Computed values

Zr2TiAl3 in P63/mmc, (10-10) surface, 4.7 Å film / BEEF-vdW / work function 4.0 eV
monoclinic Na2CaPd2O6 in C2/m / DFT (r2SCAN) / electrons per atom (filled shells, Pd 4d) 7.9 / band centre from the valence band top (filled shells, Pd 4d) -3.84 eV / electrons per atom (filled shells, O 2p) 5.0 / band centre from the valence band top (filled shells, O 2p) -2.76 eV
hexagonal Sr2ZnAs2 in P-6m2 / r²SCAN+rVV10 / colour CIELAB (L*) 65 / colour CIELAB (a*) 2 / colour CIELAB (b*) -2 / colour CIELAB (C*) 3
TiTaCo2 in P4/mmm / r²SCAN + SOC / orbital moments (spins along c, Co) 0.067 μB / orbital moments (spins along a, Co) 0.068 μB
tetragonal YMnO4 in I41/amd / r²SCAN+U / energy above hull 133 meV/atom / density 4.40 g/cm³
hexagonal HfBe5 in P6/mmm / DFT (r2SCAN) / bulk modulus 134 GPa
monoclinic Ce3EuErN5 in Cm / DFT (r2SCAN) (remark: 4f moments left out) / net magnetic moment 0.8 μB/atom
(001)-oriented tetragonal Ca4Hf3TiO12 surface in I4mm / r²SCAN+rVV10 (remark: may be polar) / surface energy 2.5 J/m2